compound; space group; functional; remark; result
HfTi₃N₄; P6̄m2, No. 187; MACE-MPA-0 (machine-learned potential); -; "volume of the unit cell 80.34 Å³; number of formula units Z 1"
Na₃ScBr₆; P2₁/c, No. 14; hybrid DFT (HSE06); -; unit cell volume (20 atoms) 572.8 Å³
LaPtIn; P6̄2m, No. 189; r²SCAN+rVV10; -; unit cell volume (9 atoms) 212.8 Å³
V₂NbMoO₈; Cmmm, No. 65; PET-OMat-S (machine-learned potential); doubtful: it relaxed to a cell whose proportions differ from the given one's by over 8%; "cell volume V 272.5 Å³; number of formula units Z 2"
(Se₅S₃)(Br₂)₂; Cm, No. 8; r²SCAN+D4; -; "conventional cell volume (Z = 2) 778.6 Å³; volume per atom 32.44 Å³"
LaAuCu₂; Cmcm, No. 63; DFT (PBEsol); -; "cell volume 300.1 Å³; number of formula units Z 4"
Co2GaAs; Pmm2; DFT (r2SCAN); -; "volume of the unit cell 162.6 Å³; number of atoms in the cell 12"
MoCr3C2N2; Fmm2; DFT (r2SCAN); -; "unit cell volume 278.1 Å³; number of formula units Z 4"
BeAlSiO4(OH); P21/c; LAK; -; "unit cell volume 313.9 Å³; number of atoms in the cell 36"
K₃Mn₂Cl₇; I4/mmm, No. 139; PET-OMat-S (machine-learned potential); -; "conventional cell volume 659.0 Å³; number of atoms in the cell 24"
cubic perovskite cesium magnesium trichloride; Pm3̄m, No. 221; DFT (r2SCAN); -; "unit-cell volume 131.0 Å³; number of formula units Z 1; volume per atom 26.19 Å³"
HfTiN₂; Pmmn, No. 59; DFT (PBE); -; "unit-cell volume 85.53 Å³; number of formula units Z 2"